DFT results

DFT (PBEsol) run on indium(II) sulfide (#225) finished: average DOS within approximately ±0.4 eV of the Fermi level = 0.435 states/eV per atom
r2SCAN meta-GGA run on bismuth orthoarsenate (#15) finished: density = 6.97 g/cm^3, cohesive energy = 3.70 eV/atom [experiment: BiAsO4 (phase not stated): density = 7.14 g/cm³]
DFT (PBEsol) run on MnFe2Al (#225), with the lattice vectors of MnFe2Ga (remark: without LO-TO splitting) finished: top zone-centre optical mode = 382 1/cm
Boltzmann equation in the hybrid HSE06 run on layered perovskite Ca3Ti2O7 finished: average phonon linewidth as a percentage of frequency at 600 K from a BTE calculation at the HSE06 level = 8.84 %
vdW-DF-cx run on zirconium dialuminide (#191) finished: V/N = 18.0 Å3/atom
HSE06 with spin–orbit coupling run on Sr5Ge3 (#140), conduction-band electrons finished: thermopower at 600 K for a doping level of 1e+18 cm⁻³ = 11 uV/K, thermopower at 600 K for a doping level of 1e+19 cm⁻³ = 8 uV/K, thermopower at 600 K for a doping level of 1e+20 cm⁻³ = -21 uV/K, thermopower at 600 K for a doping level of 1e+21 cm⁻³ = -48 uV/K
HSE06 hybrid DFT run on Ca5Ta4O15 (#165) finished: computed energy gap = 5.30 eV
DD-RSH-CAM run on Na2InBS4 (#82) finished: computed lowest direct bandgap = 4.248 eV